- cubic Lu₂ZnSe₄ [Fd-3m, no. 227]: HSE06+D3 volume of the conventional unit cell 1394 Å³, number of formula units Z 8
- Sc2SeS [P63/mmc]: DFT (r2SCAN) unit cell volume 151.3 Å³, number of formula units Z 2, volume per atom 18.91 Å³
- rhombohedral MgSbSe₃ [R-3, no. 148]: r2SCAN+D3(BJ) volume of the conventional unit cell (hexagonal axes, 30 atoms) 791.7 Å³, volume per atom 26.39 Å³
- orthorhombic ScRuPd [Imma, no. 74]: DFT (PBE) conventional cell volume 203.5 Å³, number of atoms in the cell 12